{"compound": "A-site-ordered perovskite CaO12Pd3V4", "system": "(100) facet, top layer 2 O, then 2 O and 4 V", "method": "r²SCAN", "workfunction [eV]": 4.81}
{"compound": "LaPtSn3", "space_group": "Cmmm", "system": "(001) surface, ending in LaSn over PtSn2", "method": "r²SCAN", "workfunction [eV]": 3.08}